Simulation summary

Br₈In₄K₃ [C2/m] by r2SCAN+rVV10 shifted to the HSE06 gap => calculated absorption onset energy minus bandgap 0.08 eV, direct absorption onset at α = 10 μm⁻¹ 0.95 eV, linear absorption coefficient (direct transitions, 589 nm) 0.76 per μm, maximum theoretical PV efficiency for a 0.5-micrometer-thick absorber (direct absorption only) 7.7 %
Co₃NiO₈Tl [C2/m] by r2SCAN+U shifted to the HSE06 gap => calculated absorption onset energy minus bandgap 0.33 eV, direct absorption onset at α = 10 μm⁻¹ 1.89 eV, linear absorption coefficient (direct transitions, 589 nm) 17 per μm, maximum theoretical PV efficiency for a 0.5-micrometer-thick absorber (direct absorption only) 23.5 %
GaOSbSr [P6₃mc] by r2SCAN shifted to the HSE06 gap => calculated absorption onset energy minus bandgap 0.39 eV, linear absorption coefficient (direct transitions, 589 nm) 3.3 per μm, maximum theoretical PV efficiency for a 0.5-micrometer-thick absorber (direct absorption only) 16.8 %
PaPdGeH [P3m1] by r2SCAN shifted to the HSE06 gap => calculated absorption onset energy minus bandgap 0.23 eV, direct absorption onset at α = 10 μm⁻¹ 0.61 eV, linear absorption coefficient (direct transitions, 589 nm) 74 per μm, maximum theoretical PV efficiency for a 0.5-micrometer-thick absorber (direct absorption only) 6.7 %